DFT results

Calculations on PaSe4Br6 [P-1] with r2SCAN+rVV10 shifted to the HSE06 gap yield a direct optical absorption coefficient α at λ = 589 nm of 1.1 per μm. Calculations on iron diiodide [C2/m] with r2SCAN+U+rVV10 shifted to the HSE06 gap yield a direct optical absorption coefficient α at λ = 589 nm of 0.00 per μm. With r2SCAN shifted to the HSE06 gap, we obtain for BiRhS [P213] a direct optical absorption coefficient α at λ = 589 nm of 53 per μm and a theoretical maximum power conversion efficiency of a 0.5 μm thick solar cell from direct absorption of 21.1 %. With r2SCAN shifted to the HSE06 gap with spin–orbit coupling, we obtain for Sc3Cu3Bi4 [I-43d] a direct optical absorption coefficient α at λ = 589 nm of 79 per μm and a theoretical maximum power conversion efficiency of a 0.5 μm thick solar cell from direct absorption of 9.3 %. With r2SCAN+rVV10 shifted to the HSE06 gap, we obtain for ordered In0.875Al0.125As [F-43m] a direct optical absorption coefficient α at λ = 589 nm of 8.6 per μm and a theoretical maximum power conversion efficiency of a 0.5 μm thick solar cell from direct absorption of 21.8 %. With r2SCAN+rVV10 shifted to the HSE06 gap, we obtain for ordered Cs0.5Rb1.5O [Pn-3m] a direct optical absorption coefficient α at λ = 589 nm of 0.00 per μm and a theoretical maximum power conversion efficiency of a 0.5 μm thick solar cell from direct absorption of 1.1 %. Calculations on Ga4Sb3As [P-43m] with r2SCAN+rVV10 shifted to the HSE06 gap yield a direct optical absorption coefficient α at λ = 589 nm of 20 per μm and a theoretical maximum power conversion efficiency of a 0.5 μm thick solar cell from direct absorption of 10.7 %. Calculations on Eu2OsH6 [Fm-3m] with r2SCAN shifted to the HSE06 gap yield a direct optical absorption coefficient α at λ = 589 nm of 0.00 per μm and a theoretical maximum power conversion efficiency of a 0.5 μm thick solar cell from direct absorption of 18.6 %.